First-principles data

Pd3Cu2 [P4/mmm]
functional: SevenNet-0 (machine-learned potential)
elastic constant C44: 77.51 GPa
Poisson's ratio (Voigt–Reuss–Hill average): 0.397
speed of sound (longitudinal, polycrystalline): 4.423 km/s
polycrystalline transverse sound velocity: 1.825 km/s
Debye temperature (elastic): 254.4 K

Zn₁₁RhHf [C2/m]
functional: r²SCAN
wavelength of the dip in R(λ): 490 nm
reflectance at the dip: 51 %

La4Ni3Pd [Pmm2]
functional: r²SCAN
stiffness coefficient c11: 85.8 GPa
stiffness coefficient c12: 48.1 GPa
stiffness coefficient c13: 51.0 GPa
stiffness coefficient c22: 81.5 GPa
stiffness coefficient c23: 61.1 GPa
stiffness coefficient c33: 64.2 GPa

Mn3Sn2 [R-3m]
functional: r²SCAN
Mn spin moment magnitude (with SOC): 3.63 μB

NbY₅N₆ [C2/m]
functional: r²SCAN
Y 4d orbital occupancy per atom: 1.5
centre of gravity of the occupied Y 4d states with respect to the Fermi energy: -3.77 eV
Nb 4d orbital occupancy per atom: 3.1
centre of gravity of the occupied Nb 4d states with respect to the Fermi energy: -4.14 eV
N 2p orbital occupancy per atom: 4.1
centre of gravity of the occupied N 2p states with respect to the Fermi energy: -3.90 eV

VCaCsO₄ [P2₁/m]
functional: r²SCAN
energy above the convex hull: 0.0 meV atom⁻¹
cohesive energy: 5.50 eV/atom
mass per unit volume: 3.65 g/cm³

FeCrF₆ [R3̄]
functional: CHGNet 0.3.0 (machine-learned potential)
remark: not the ground state
bulk elastic modulus: 36 GPa

SnCdAg₂Se₂Te₂ [Aem2]
functional: OFR2
remark: doubtful: it includes the strain energy of another functional's geometry
total energy with respect to the Fmm2-ordered phase: 55.85 meV atom⁻¹

Zn₅Se₄S [P3m1], temp. 300 K
functional: r²SCAN
phonon frequency at which cumulative κ_lat reaches 50% of the total: 43 cm-1
phonon frequency at which cumulative κ_lat reaches 90% of the total: 91 cm-1

U₂K₂O₇ [P2₁/c], holes
functional: r²SCAN+SOC
thermopower S with 1e+18 carriers/cm³ at 600 K: 713 μV/K
thermopower S with 1e+19 carriers/cm³ at 600 K: 514 μV/K
thermopower S with 1e+20 carriers/cm³ at 600 K: 318 μV/K
thermopower S with 1e+21 carriers/cm³ at 600 K: 132 μV/K

Ga₂Si₂O₇ [P2₁/c], holes
functional: r²SCAN+SOC
remark: The holes are so heavy that they may hop rather than move in bands, which the calculation assumes
highest power factor normalised by the relaxation time at room temperature: 19 ×10¹⁰ W/(m K² s)
highest power factor normalised by the relaxation time at 600 K: 22 ×10¹⁰ W/(m K² s)
highest power factor normalised by the relaxation time at 900 K: 22 ×10¹⁰ W/(m K² s)

Ir₂CaB₂ [Fddd], holes
functional: HSE06+SOC
thermopower S with 1e+18 carriers/cm³ at 900 K: 21 μV/K
thermopower S with 1e+19 carriers/cm³ at 900 K: 21 μV/K
thermopower S with 1e+20 carriers/cm³ at 900 K: 23 μV/K
thermopower S with 1e+21 carriers/cm³ at 900 K: 35 μV/K

Ag₅Ba₆ [Immm]
functional: r²SCAN
Ba–Ag nearest-neighbor distance: 3.50 Å

PtAl₂ contact to diamond(001)
functional: r²SCAN
interface energy per unit area: 4.31 J/m2

alpha-La₂S₃, oxygen incorporated on the sulfur sublattice, Wyckoff position 4c at (0.01, 0.25, 0.39), growth conditions giving the defect its lowest formation energy
functional: r²SCAN+rVV10 with HSE06 band edges
defect formation energy with EF halfway between the VBM and CBM: 1.36 eV

Ge2N2O [Cmc21]
functional: LDA
direction-averaged optical dielectric constant: 4.084
directionally averaged long-wavelength refractive index: 2.021
expt.: Ge2N2O (phase not stated): refractive index 1.8 (film, GeO2 layer nitrided by long ammonia anneal)

TiW3Si8 [P4/mmm]
functional: r²SCAN
mass per unit volume: 8.44 g/cm³
decomposition energy ΔEd (compound minus competing phases): 38 meV atom⁻¹
cohesive energy: 5.83 eV/atom
density of states at the Fermi energy: 0.22 per eV per atom

C₄H₆HgN₈S₂ [P2₁/c]
functional: r²SCAN+rVV10
sulfur electric field gradient (Vzz): -20.8 ×10²¹ V/m²
(Vxx − Vyy)/Vzz at the S site: 0.88
absolute value of the nuclear quadrupole coupling constant of sulfur: 35.0 MHz
highest S NQR frequency: 19.6 MHz

PuMgLi₂S₄ [P2/m]
functional: r²SCAN shifted to the HSE06 gap
long-wavelength refractive index: 2.46
ε∞: 6.06
589 nm refractive index: 2.79
long-wavelength birefringence: 0.251
589 nm birefringence: 0.434
direct absorption onset at α = 1 μm⁻¹: 1.98 eV

Cu₂Ca [Imma]
functional: r²SCAN
real part of the dielectric function at 633 nm: -9.8
imaginary part of the relative permittivity at 633 nm: 17

glassy Ge₀.₁Sb₀.₁₁Te₀.₁₂Se₀.₆₇
functional: r²SCAN+rVV10
remark: a learned potential made the glass; this method failed its lab check; its conductivities tend to be low
thermal conductivity at 100 K from Allen-Feldman theory: 0.128 W/mK
thermal conductivity at 150 K from Allen-Feldman theory: 0.134 W/mK
thermal conductivity at 200 K from Allen-Feldman theory: 0.137 W/mK
thermal conductivity at 250 K from Allen-Feldman theory: 0.138 W/mK
thermal conductivity at 400 K from Allen-Feldman theory: 0.139 W/mK
thermal conductivity at 500 K from Allen-Feldman theory: 0.139 W/mK

glassy Zr₀.₉₅Lu₀.₀₅O₁.₉₇₅
functional: r²SCAN
remark: a learned potential made the glass
low-frequency dielectric constant: 22.767

Pt₃Ni₄Mo [Immm]
functional: r²SCAN
Mo spin moment magnitude (with SOC): 0.15 μB
total spin moment M_spin with spin–orbit coupling (SOC): 3.00 μB per formula unit

C2/m Zn2V2O7(021) on F-43m ZnS(110)
functional: r²SCAN+rVV10 with HSE06 band edges
valence band lineup (Zn₂V₂O₇ measured from ZnS): -1.87 eV
conduction band lineup (Zn₂V₂O₇ measured from ZnS): -1.83 eV